First-principles data

MoRu<sub>6</sub>Co (Cmm2, no. 35), -1.6% uniaxial strain parallel to [010] | r²SCAN | maximum first-shell bond length around ruthenium 2.786 Å | strain averaged over the two transverse directions 0.438 %
MoRu<sub>5</sub> (Cmmm, no. 65), 1.5 GPa | r²SCAN | maximum first-shell bond length around ruthenium 2.721 Å | change in cell volume -0.459 %